Computed values

r²SCAN+rVV10 run on rock-salt LaTe (Fm-3m) finished: average QTAIM atomic volume of La = 24.8 Å3, average QTAIM atomic volume of Te = 42.6 Å3
r²SCAN+rVV10 run on In4BiTe2 (C2/m) finished: real part of the dielectric function at 633 nm = 1.7, ε″(633 nm) = 15
r²SCAN+rVV10 run on SrTeSe2 (P1) finished: formation energy from the elements = -1.15 eV per atom
r²SCAN run on Sc₇SbS₅ (Cmcm) finished: resistivity–mean free path product along the worst axis = 34.2 ×10⁻¹⁶ Ω m²